The neutral V_Fe defect in Fe3Pd8 (space group C2/m) was studied in r²SCAN, where its total magnetic moment change ΔM upon vacancy formation equals -3 μB.